Ca2GeO4 (Pnma) | DFT-r2SCAN | position of the strongest Raman peak 732 cm-1 | % of total integrated Raman intensity in the dominant peak 38 | Raman scattering efficiency S of the strongest mode 72 ×10⁻⁹ per cm per sr | sum of the scattering efficiencies of all Raman lines 190 ×10⁻⁹ per cm per sr | average electronic dielectric constant 3.00
Ca2MgP2 (Cmc2_1, No. 36) | DFT-r2SCAN | position of the strongest Raman peak 203 cm-1 | % of total integrated Raman intensity in the dominant peak 12 | Raman scattering efficiency S of the strongest mode 130 ×10⁻⁹ per cm per sr | sum of the scattering efficiencies of all Raman lines 1100 ×10⁻⁹ per cm per sr | average electronic dielectric constant 7.12